Simulation summary

Within r2SCAN with HSE06's shift, Zn0.55In0.45Ox glass (remark: a learned potential made the glass) is found to have a refractive index (633 nm) of 2.150.
glassy Sn-Ga-Si-O (cation ratio Sn:Ga:Si = 67:28:5) was studied in r2SCAN with HSE06's shift (remark: a learned potential made the glass), where its refractive index (633 nm) equals 2.000.
Within r2SCAN with HSE06's shift, Zn0.77Al0.23O1.11 glass (remark: a learned potential made the glass) is found to have a refractive index (633 nm) of 1.909.
Within r2SCAN with HSE06's shift, amorphous Zn56Ga44 oxide (remark: a learned potential made the glass) is found to have a refractive index (633 nm) of 1.958.
Within r2SCAN with HSE06's shift, Si–C–N glass (74 at.% Si, 6 at.% C and 20 at.% N, mass density 2.203 g cm⁻³) (remark: a learned potential made the glass; this method failed a lab check: refractive index) is found to have a refractive index (633 nm) of 3.552.
In0.88Zn0.12Ox glass was studied in r2SCAN with HSE06's shift (remark: a learned potential made the glass), where its refractive index (633 nm) equals 2.181.
Within r2SCAN with HSE06's shift, amorphous Zn66Al34 oxide (remark: a learned potential made the glass) is found to have a refractive index (633 nm) of 1.850.
Within r2SCAN with HSE06's shift, Sn0.63In0.37Ox glass (remark: a learned potential made the glass) is found to have a refractive index (633 nm) of 2.104.
Zn0.61In0.32Al0.07O1.195 glass was studied in r2SCAN with HSE06's shift (remark: a learned potential made the glass), where its refractive index (633 nm) equals 2.087.
Within r2SCAN with HSE06's shift, amorphous In75Zn25 oxide (remark: a learned potential made the glass) is found to have a refractive index (633 nm) of 2.168.
Zn0.43Ga0.4Sn0.17O1.37 glass was studied in r2SCAN with HSE06's shift (remark: a learned potential made the glass), where its refractive index (633 nm) equals 1.964.
Within r2SCAN with HSE06's shift, amorphous Sn50Zn34Al16 oxide (remark: a learned potential made the glass) is found to have a refractive index (633 nm) of 1.998.